First-principles data

Formula	Symmetry	Functional	Remark	Result
La$_{2}$Ni$_{2}$AsP	No. 38	r²SCAN	-	volume of the conventional unit cell (12 atoms) 238.3 Å³
Ti$_{2}$Mn$_{2}$Ir$_{2}$GaAl	No. 21	r²SCAN	-	volume of the conventional unit cell 230.6 Å³; number of atoms in the cell 16
Ta$_{2}$MoVC$_{4}$	No. 166	PET-OMAD-S (machine-learned potential)	-	volume of the conventional unit cell (hexagonal axes) 245.3 Å³; number of formula units Z 3; volume per atom 10.22 Å³
Pb$_{5}$MgTe$_{3}$Se$_{3}$	No. 123	r²SCAN	-	volume of the conventional unit cell 374.2 Å³; number of formula units Z 1; volume per atom 31.18 Å³
ZrTiO$_{4}$	No. 26	PBEsol	-	volume of the conventional unit cell (12 atoms) 221.5 Å³; volume per atom 18.45 Å³
URuGa$_{5}$	No. 123	PET-OMat-S (machine-learned potential)	not the ground state	volume of the conventional unit cell (Z = 1) 128.1 Å³
Ba$_{2}$LuFeO$_{6}$	No. 225	AM05	not the ground state	volume of the conventional unit cell 528.9 Å³; number of formula units Z 4
PdCuSnBi	No. 156	PET-MAD-S 1.6 (machine-learned potential)	-	volume of the conventional unit cell (4 atoms) 82.73 Å³